1. Ba3WN4 (space group No. 61): r2SCAN meta-GGA bulk-to-shear modulus ratio 2.31, longitudinal wave speed c_L 3.52 km s⁻¹, S-wave velocity V_S 1.85 km s⁻¹, average speed of sound 2.07 km s⁻¹, Debye temperature 221 K, minimum lattice thermal conductivity 0.52 W/m·K
2. Cr2P (dichromium phosphide) (space group No. 189): r2SCAN meta-GGA (remark: metallic, and in good metals electrons carry most of the heat) bulk-to-shear modulus ratio 1.37, longitudinal wave speed c_L 6.08 km s⁻¹, S-wave velocity V_S 3.70 km s⁻¹, average speed of sound 4.08 km s⁻¹, Debye temperature 514 K, minimum lattice thermal conductivity 1.3 W/m·K
3. AlCr2VS6 (space group No. 146): r2SCAN meta-GGA bulk-to-shear modulus ratio 1.80, longitudinal wave speed c_L 7.10 km s⁻¹, S-wave velocity V_S 4.01 km s⁻¹, average speed of sound 4.46 km s⁻¹, Debye temperature 514 K, minimum lattice thermal conductivity 1.3 W/m·K
4. CaLaMg2Ge2 (space group No. 164): r2SCAN meta-GGA (remark: metallic, and in good metals electrons carry most of the heat) bulk-to-shear modulus ratio 1.35, longitudinal wave speed c_L 4.92 km s⁻¹, S-wave velocity V_S 3.00 km s⁻¹, average speed of sound 3.32 km s⁻¹, Debye temperature 344 K, minimum lattice thermal conductivity 0.74 W/m·K